First-principles data

Q: What does DFT-r2SCAN give for hexagonal CdS?
A: The RMS displacement per Cartesian direction of S atoms at 0 K is 5.4 pm, the RMS displacement per Cartesian direction of S atoms at 300 K is 12.5 pm, the RMS displacement per Cartesian direction of Cd atoms at 0 K is 4.7 pm and the RMS displacement per Cartesian direction of Cd atoms at 300 K is 13.9 pm.